Computed values

- Tl2Cu2TiS4 in P42/mcm, temperature: 300: r2SCAN meta-GGA isotope-pure κ_ph at T = 300 K, averaged over directions (BTE, r2SCAN) 0.77 W/m-K, mode-averaged phonon linewidth normalized by frequency at 300 K with the r2SCAN meta-GGA 6.5 %, off-diagonal share of κ_lat at 300 K with the r2SCAN meta-GGA 20 %, four-phonon (4ph) share of scattering among the phonons responsible for heat transport at 300 K from the Peierls–Boltzmann equation in r2SCAN 26 %, thermal-conductivity-weighted median phonon mean free path at 300 K from r2SCAN BTE calculations 3.5 nm
- Bi2Ga3Te6 in P-3m1, temperature: 300: r2SCAN+rVV10 isotope-pure κ_ph at T = 300 K, averaged over directions (BTE, r2SCAN) 3.51 W/m-K, four-phonon (4ph) share of scattering among the phonons responsible for heat transport at 300 K from the Peierls–Boltzmann equation in r2SCAN 11 %, thermal-conductivity-weighted median phonon mean free path at 300 K from r2SCAN BTE calculations 38.5 nm